{"formula": "Mo1.5Co0.5B", "sg": "I4/mcm, #140", "case": "chemically disordered alloy", "xc": "DFT (r2SCAN)", "energy of mixing [meV/atom]": 85.4, "ΔH_mix/[x(1 − x)] [eV per shared site]": 0.683, "net spin moment m_s [μB per atom]": 0.23, "crystal density [g/cc]": 8.97, "deviation from Vegard's law, (V − V_Vegard)/V_Vegard [%]": 1.7}
{"formula": "Sc0.5Lu1.5O3", "sg": "Ia-3, #206", "case": "chemically disordered alloy", "xc": "DFT (r2SCAN)", "energy of mixing [meV/atom]": 11.2, "ΔH_mix/[x(1 − x)] [eV per shared site]": 0.149, "crystal density [g/cc]": 8.26, "deviation from Vegard's law, (V − V_Vegard)/V_Vegard [%]": 0.1}